Mn2HfAsP (space group P4/mmm, tetragonal); r2SCAN meta-GGA; E_form -0.4 eV atom⁻¹
Bi2Te3-type In2Te3 (space group R-3m), electrons; r2SCAN + SOC (remark: The undoped crystal's own electrons and holes change the coefficient by 10 μV/K or more up to 10²¹ per cm³ at 300 K, up to 10²¹ at 600 K and up to 10²¹ at 900 K, and the second set's often at heavier doping and lower temperature too. Those values, of which some even have their sign reversed, hang on the overlap, and on giving electrons and holes the same relaxation time. r2SCAN can close a real gap. HSE06 gives these bands no gap); (PF/τ)_max (600 K) 0.55 ×10¹⁰ W/(m K² s); (PF/τ)_max (900 K) 1.9 ×10¹⁰ W/(m K² s)
In2Ag3Sr2 (space group Cmcm, orthorhombic); r2SCAN meta-GGA; electric field gradient (EFG) Vzz at indium nuclei -5.75 ×10²¹ V/m²; EFG asymmetry parameter η at the In site 0.89; unsigned quadrupole coupling constant (QCC) of In 107 MHz; highest-frequency In NQR line 16.7 MHz
CsKNaSb (space group P-3m1), -1.5% uniaxial strain along [11-20]; DFT-LDA; strain energy per atom 0.770 meV/atom; axial stress under uniaxial loading (tensile positive) -0.435 GPa
PuCdRbSe3 (space group Cmcm, orthorhombic); r2SCAN+rVV10; theoretical direct gap Eg^dir 0.71 eV; theoretical Eg (with SOC) 0.56 eV
FrH (space group P63/mmc); r2SCAN meta-GGA; cell volume per atom 42 Å3/atom
junction between InGaAs (In fraction 0.9375) and InGaP (In fraction 0.875), coherently strained to (001)-oriented InP; HSE06 + SOC; conduction band discontinuity ΔEc (positive if higher in In0.875Ga0.125P) 0.478 eV; valence band discontinuity ΔEv (positive if higher in In0.9375Ga0.0625As) 0.521 eV; theoretical band gap of In0.9375Ga0.0625As 0.346 eV; theoretical band gap of In0.875Ga0.125P 1.35 eV
Y2Rh3Cu (space group R-3m); r2SCAN meta-GGA; second-order elastic constant C11 229 GPa; second-order elastic constant C12 111 GPa; second-order elastic constant C13 104 GPa; second-order elastic constant C33 239 GPa; second-order elastic constant C44 37.9 GPa; second-order elastic constant C14 10.5 GPa
pyrite-type MnTe2; r2SCAN+rVV10; density of states at the Fermi energy 0.053 per eV per atom
ScCdLiCl6 (space group P-31c, trigonal); r2SCAN meta-GGA; theoretical band-gap energy 4.1 eV
AuIr2Hf (space group P4/mmm, tetragonal); r2SCAN meta-GGA; ε″ (interband, 0.5 eV) 27; ε″ (interband, 0.75 eV) 33; ε″ (interband, 1 eV) 26; ε″ (interband, 1.25 eV) 20; ε″ (interband, 1.5 eV) 23; ε″ (interband, 2 eV) 22
chalcopyrite SnMgAs2, C replacing As, in the growth that favours it most; r2SCAN+rVV10 with HSE06 band edges; E_form (EF at midgap) 2.78 eV